* HgAuF5 [P-1]: HSE06 hybrid DFT theoretical E_g^dir 3.79 eV, bandgap calculated with spin–orbit coupling (SOC) 3.07 eV, theoretical E_g^dir (with SOC) 3.59 eV
* YPt3(100)/sodium bromide (100) Schottky contact: r2SCAN+rVV10 with HSE06 band edges (remark: this method failed a lab check: a barrier's change between two metals on one substrate) n-type Schottky barrier height 1.62 eV, p-type Schottky barrier height 3.72 eV
* Ta2Se [P4/nmm, No. 129]: r2SCAN+D4 area-normalized exfoliation energy 25.1 meV/Å^2, E_exf (no vdW term) 9.2 meV/Å^2
* TiO2(B) [C2/m, No. 12], T = 300 K: r2SCAN meta-GGA lattice thermal conductivity 8.3 W/(m·K), lattice contribution to thermal conductivity in the isotopically pure limit 8.3 W/(m·K), κ_lat (grain size 100 nm) 5.4 W/(m·K), phonon thermal diffusivity 3.2 mm²/s, ρc_v 2.57 MJ/(m³ K), heat-capacity-weighted anharmonic linewidth (% of frequency) 2.9 [measured: TiO2 (phase not stated): thermal conductivity = 3.4 W/(m K) (ceramic, commercial substrate)]
* double perovskite Ba2MnWO6 [Fm-3m], neutral Ba vacancy, Ba-rich: r2SCAN+U total magnetic moment change ΔM 2 μ_B
* Ho2Co3Si5 [C2/c, No. 15]: r2SCAN meta-GGA nearest-neighbour Co–Si distance 2.24 angstrom, nearest-neighbour Ho–Si distance 2.83 angstrom
* CsLaTiO4 [P21/m, No. 11]: r2SCAN meta-GGA electron density-of-states effective mass 0.94 m0, effective density of states in the conduction band at 300 K 2.3e+19 per cm³, CB1–CB2 separation 0.15 eV, effective mass of holes 15 m0, m*_DOS,h 19 m0, effective valence band density of states (300 K) 2.1e+21 per cm³
* ZrTiMnPd [P4mm, No. 99]: HSE06 hybrid DFT DOS near E_F (about ±0.4 eV) 0.545 states/eV per atom
* RbTl(SH)2 [I4/m, No. 87]: r2SCAN meta-GGA effective mass of holes in the a–b plane 0.94 m0, hole effective mass along the c axis 1.1 m0
* AlAsS3 [C2/m, No. 12]: r2SCAN+rVV10 largest phonon frequency in the Brillouin zone 499 cm^-1, highest longitudinal-optic mode frequency at the Brillouin zone centre 499 cm^-1, average phonon wavenumber 243 cm^-1, Θ_D from the first moment of the phonon DOS 467 K, largest phonon DOS gap 19 cm^-1, zero-point vibrational energy 45.2 meV per atom
* non-crystalline Si20.8Al11.5B3.6O64.2: r2SCAN+rVV10 (remark: a learned potential made the glass) mass density (ρ) 2.366 g/cc, elastic modulus 77.354 GPa, average cation CN 4.014, average bond length 1.660 angstrom, energy of formation -2.966 eV atom⁻¹
* schafarzikite-type ZnSb2O4: r2SCAN meta-GGA oxygen 2p occupation number per atom 5.1, band center ε_2p − E_VBM of occupied O states -3.06 eV
* MgFeCu2 [P1]: r2SCAN meta-GGA calculated density 6.39 g/cc, energy above the convex hull of competing phases 38 meV per atom, cohesive energy per atom 3.60 eV atom⁻¹, density of states at the Fermi energy 0.45 per eV per atom
* Na2PtI6 [R-3, No. 148], +1.5% axial strain in the [11-20] direction: HSE06+D3(BJ) lowest zone-centre optic mode frequency (negative when imaginary) 38.41 cm^-1
* CaCu3Cr2Sb2O12 [Pn-3]: r2SCAN+U principal EFG component V_zz at the Ca site 0.00 ×10²¹ V/m², principal EFG component V_zz at the Cu site -9.30 ×10²¹ V/m², Cu quadrupolar asymmetry parameter η_Q 0.22, magnitude of the Cu quadrupole coupling constant 49.5 MHz, highest Cu NQR frequency 24.9 MHz, principal EFG component V_zz at the Cr site -0.79 ×10²¹ V/m²
* K2Ca2Si2O7 [P-31m]: r2SCAN meta-GGA ΔE_f -2.96 eV atom⁻¹